{"formula": "Al8C3N4", "sg": "R-3m, rhombohedral", "case": "silicon replacing aluminum (next to 3 C), 12.5% Si", "xc": "r2SCAN+rVV10", "D(E) averaged from about 0.4 eV below to about 0.4 eV above EF [states/eV per atom]": 0.121}
{"formula": "RuIr", "sg": "Pmma, orthorhombic", "xc": "revTPSS", "D(E) averaged from about 0.4 eV below to about 0.4 eV above EF [states/eV per atom]": 0.970}
{"formula": "Ni6CuAl5", "sg": "Immm", "xc": "LDA", "D(E) averaged from about 0.4 eV below to about 0.4 eV above EF [states/eV per atom]": 0.503}
{"formula": "hexagonal tricobalt nitride", "case": "antimony replacing cobalt, 1 in 18", "xc": "optB88-vdW", "D(E) averaged from about 0.4 eV below to about 0.4 eV above EF [states/eV per atom]": 1.263, "spin polarization around the Fermi energy [%]": -38.35, "total magnetic moment per cell [μB]": 11.24, "largest local spin magnetic moment μ_spin [μB]": 1.026}
{"formula": "Pt5NiGe3", "sg": "Cm", "case": "neutral Pt-on-Ge antisite (next to 1 Ni and 8 Pt), 27-atom cell", "xc": "r²SCAN", "D(E) averaged from about 0.4 eV below to about 0.4 eV above EF [states/eV per atom]": 0.432}
{"formula": "Al3IrTa2", "sg": "P63/mmc, hexagonal", "xc": "GGA-PBEsol", "D(E) averaged from about 0.4 eV below to about 0.4 eV above EF [states/eV per atom]": 0.539}
{"formula": "Co4Hf3Ge4", "sg": "C2/m, monoclinic", "case": "titanium replacing hafnium (6-fold site), 1 in 9", "xc": "GGA-PBEsol", "D(E) averaged from about 0.4 eV below to about 0.4 eV above EF [states/eV per atom]": 0.706}
{"formula": "Mo4CoNi3Si4", "sg": "Pm", "case": "on the lattice of Ti4CoNi3Si4", "xc": "r²SCAN", "D(E) averaged from about 0.4 eV below to about 0.4 eV above EF [states/eV per atom]": 0.732}
{"formula": "Fe2Rh5Cu", "sg": "I4/mmm", "xc": "GGA-PBEsol", "D(E) averaged from about 0.4 eV below to about 0.4 eV above EF [states/eV per atom]": 1.197, "largest local spin magnetic moment μ_spin [μB]": 2.870}
{"formula": "SnAu6Pd", "sg": "P-6m2, hexagonal", "case": "neutral palladium on the gold site (site 2 of 2), 24-atom cell", "xc": "r2SCAN+SOC", "D(E) averaged from about 0.4 eV below to about 0.4 eV above EF [states/eV per atom]": 0.349}
{"formula": "Ga6N2P3As", "sg": "P3m1, trigonal", "case": "+1% biaxial strain in the (0001) plane", "xc": "LDA", "D(E) averaged from about 0.4 eV below to about 0.4 eV above EF [states/eV per atom]": 0.064, "ΔE vs. the undeformed cell [meV per atom]": 2.217, "⟨σ∥⟩ (tension positive) [GPa]": 2.054}
{"formula": "TiRe3S4Se4", "sg": "P3m1", "xc": "HISS", "D(E) averaged from about 0.4 eV below to about 0.4 eV above EF [states/eV per atom]": 0.475}
{"formula": "Co2YLa", "sg": "C2, monoclinic", "case": "iridium replacing cobalt (site 1 of 2), 1 in 14", "xc": "LDA", "D(E) averaged from about 0.4 eV below to about 0.4 eV above EF [states/eV per atom]": 1.228}
{"formula": "Au4Sc2HgAgSi4", "sg": "Imm2, orthorhombic", "xc": "LDA", "D(E) averaged from about 0.4 eV below to about 0.4 eV above EF [states/eV per atom]": 0.351}
{"formula": "YRuZn2", "sg": "I4/mmm", "xc": "r2SCAN+rVV10", "D(E) averaged from about 0.4 eV below to about 0.4 eV above EF [states/eV per atom]": 0.347}
{"formula": "ZnMn", "sg": "P4/mmm, tetragonal", "case": "spins parallel", "xc": "LDA", "D(E) averaged from about 0.4 eV below to about 0.4 eV above EF [states/eV per atom]": 0.830, "spin polarization around the Fermi energy [%]": -25.27, "largest local spin magnetic moment μ_spin [μB]": 2.672, "experiment": "Mn0.50Zn0.50 (alloy, β1, CsCl type, Pm-3m): ordered moment = 3.4 μB (for Mn, canted, total Mn moment, neutron diffraction)"}
{"formula": "ZrMnPt2", "sg": "I-4m2", "case": "spins up-up-down", "xc": "GGA-PBEsol", "D(E) averaged from about 0.4 eV below to about 0.4 eV above EF [states/eV per atom]": 0.644, "spin polarization around the Fermi energy [%]": -7.49, "largest local spin magnetic moment μ_spin [μB]": 3.344, "energy relative to the ferromagnetically initialized state [meV per Mn atom]": 79.92}
{"formula": "La2MgScNi4Ga4", "sg": "C2/m", "xc": "r²SCAN", "D(E) averaged from about 0.4 eV below to about 0.4 eV above EF [states/eV per atom]": 0.721, "modulus of rigidity (Hill average) [GPa]": 27.17, "Young's modulus (Voigt–Reuss–Hill average) [GPa]": 74.11, "ω_max(Γ) of the simulation cell [cm-1]": 280.9, "enthalpy of mixing ΔH_mix from the P-3m1 end members LaScNi2Ga2 and LaMgNi2Ga2 [meV per atom]": 12.21, "Poisson's ratio (Hill)": 0.364}
{"formula": "Hf5Si3", "sg": "P63/mcm", "xc": "r²SCAN", "D(E) averaged from about 0.4 eV below to about 0.4 eV above EF [states/eV per atom]": 0.453}
{"formula": "AlGa3La3", "sg": "P-1, triclinic", "case": "neutral aluminum on the lanthanum site (next to 2 Al, 6 Ga and 4 La), 28-atom cell", "xc": "r2SCAN+D4+SOC", "D(E) averaged from about 0.4 eV below to about 0.4 eV above EF [states/eV per atom]": 0.548}
{"formula": "CuNiIrS4", "sg": "Imma", "case": "Co substituting for Ni, 1 in 4", "xc": "vdW-DF", "D(E) averaged from about 0.4 eV below to about 0.4 eV above EF [states/eV per atom]": 0.585}
{"formula": "Ir3HfSc2", "sg": "P2/m, monoclinic", "xc": "LDA", "D(E) averaged from about 0.4 eV below to about 0.4 eV above EF [states/eV per atom]": 0.443}
{"formula": "ZnPd14As", "sg": "Amm2, orthorhombic", "xc": "optB88-vdW", "D(E) averaged from about 0.4 eV below to about 0.4 eV above EF [states/eV per atom]": 1.105}
{"formula": "TiZrSe3Te", "sg": "P3m1, trigonal", "case": "hafnium replacing titanium, 1 in 4", "xc": "r2SCAN+D3(BJ)", "remark": "doubtful", "D(E) averaged from about 0.4 eV below to about 0.4 eV above EF [states/eV per atom]": 0.233}
{"formula": "MgCdGe2Bi3As", "sg": "P1, triclinic", "xc": "GGA-PBEsol", "D(E) averaged from about 0.4 eV below to about 0.4 eV above EF [states/eV per atom]": 0.139, "enthalpy of mixing ΔH_mix from the I-4 end members MgCdGe2As4 and MgCdGe2Bi4 [meV per atom]": 7.234}
{"formula": "Zn4AgLi3Pd4Ba4", "sg": "R3m, rhombohedral", "xc": "AM05", "D(E) averaged from about 0.4 eV below to about 0.4 eV above EF [states/eV per atom]": 0.497, "enthalpy of mixing ΔH_mix from the R3m end members BaPdAgZn and BaPdLiZn [meV per atom]": -3.668}
{"formula": "ordered Zr0.5Ti0.5N", "sg": "P4mm, tetragonal", "xc": "LDA", "D(E) averaged from about 0.4 eV below to about 0.4 eV above EF [states/eV per atom]": 0.401}
{"formula": "1T-zirconium(IV) telluride", "case": "rhenium replacing zirconium, 1 in 9", "xc": "r2SCAN+rVV10", "D(E) averaged from about 0.4 eV below to about 0.4 eV above EF [states/eV per atom]": 0.286, "spin polarization around the Fermi energy [%]": -11.85, "largest local spin magnetic moment μ_spin [μB]": 1.986}
{"formula": "KPtAu3C6N6", "sg": "P312", "xc": "r²SCAN", "remark": "doubtful: a missing or small moment may come from starting with too little spin, or none", "D(E) averaged from about 0.4 eV below to about 0.4 eV above EF [states/eV per atom]": 0.330}
{"formula": "Pt3Nb", "sg": "Pmmn, orthorhombic", "case": "palladium replacing platinum (site 2 of 2), 1 in 24", "xc": "r2SCAN+SOC", "D(E) averaged from about 0.4 eV below to about 0.4 eV above EF [states/eV per atom]": 0.558}
{"formula": "FeBa3Sb2O6", "sg": "P-3m1, trigonal", "xc": "LDA", "D(E) averaged from about 0.4 eV below to about 0.4 eV above EF [states/eV per atom]": 0.472, "spin polarization around the Fermi energy [%]": -51.67, "largest local spin magnetic moment μ_spin [μB]": 3.453}
{"formula": "Ir3ZrMg2", "sg": "P2/m, monoclinic", "xc": "r2SCAN+SOC", "D(E) averaged from about 0.4 eV below to about 0.4 eV above EF [states/eV per atom]": 0.307}